Simulation summary

Ca₃Ce₂NpN₆ [C2/m] by r2SCAN meta-GGA -> absolute difference between majority- and minority-spin VBM energies 1.14 eV, opposite-spin CBM relative to the overall CBM 0.08 eV
CuAlGeTe₄ [I4̄] by r²SCAN+rVV10 -> mean vibrational wavenumber of the Cu sublattice 123 cm-1, mean vibrational wavenumber of the Al sublattice 280 cm-1, mean vibrational wavenumber of the Ge sublattice 178 cm-1, mean vibrational wavenumber of the Te sublattice 107 cm-1
TlNbF₆ [R3̄] by r2SCAN meta-GGA -> splitting of the top two valence bands 1.62 eV
Co₃Pt₅ [P4/mmm] by r2SCAN meta-GGA -> reflectivity for light of wavelength 450 nm 64 %, reflectivity for light of wavelength 550 nm 68 %, reflectivity for light of wavelength 633 nm 70 %, reflectivity for light of wavelength 650 nm 71 %
Nb₆PdAu [Pm3̄] by r2SCAN meta-GGA -> CIELAB lightness 85, redness (a*) -1, C* value in CIELAB color space 1
Ag2Cr2SbS6 [C2/m] by r2SCAN meta-GGA -> energy separation to the next valence band of the same spin 0.94 eV
LiCdBN₂ [I4̄m2], lattice parameters set to LiMgBN₂ values by AM05+U -> calculated minimum vertical band gap 2.676 eV
Sc₃Pd₂GaSn₃ [P6̄] by MACE-MPA-0 (machine-learned potential) -> lowest zone-center optical phonon frequency (negative if imaginary) 66.70 cm-1
SrScPd₂ [P4/mmm] by r2SCAN meta-GGA -> Vzz(Sr) -6.58 ×10²¹ V/m², Sr quadrupolar asymmetry parameter ηQ 0.00, magnitude of the Sr quadrupole coupling constant 48.5 MHz, highest-frequency Sr NQR line 8.09 MHz, Vzz(Sc) 1.92 ×10²¹ V/m², Sc quadrupolar asymmetry parameter ηQ 0.00
FrRbAg₂Te₂ [P3̄m1] by r²SCAN+rVV10 -> conduction-band effective mass 0.12 mₑ
La₂Au₄Zn₃Al [P4̄m2] by r2SCAN meta-GGA -> average atomic basin volume of lanthanum from Bader analysis 22.7 Å3, average atomic basin volume of gold from Bader analysis 27.1 Å3, average atomic basin volume of zinc from Bader analysis 14.5 Å3, average atomic basin volume of aluminum from Bader analysis 9.8 Å3
Ba₄SbBr₅ [C2/m], (110) facet, d_slab = 19.0 Å by r2SCAN meta-GGA -> VBM depth below vacuum 4.02 eV
K₃TaS₂Se₂ [Fmm2] by MN12-SX -> calculated minimum vertical band gap 3.003 eV
Mg2GaSn2 [Cmc21] by r2SCAN meta-GGA -> Vzz(Ga) -2.81 ×10²¹ V/m², Ga quadrupolar asymmetry parameter ηQ 0.27, magnitude of the Ga quadrupole coupling constant 11.6 MHz, highest-frequency Ga NQR line 5.87 MHz
Ti₃Se₄ [C2/m] by r2SCAN meta-GGA -> DOS at EF 0.40 per eV per atom
Zr₂SiAsS₂ [P4̄m2] by r2SCAN meta-GGA -> average atomic basin volume of zirconium from Bader analysis 13.1 Å3, average atomic basin volume of silicon from Bader analysis 16.6 Å3, average atomic basin volume of arsenic from Bader analysis 19.8 Å3, average atomic basin volume of sulfur from Bader analysis 21.7 Å3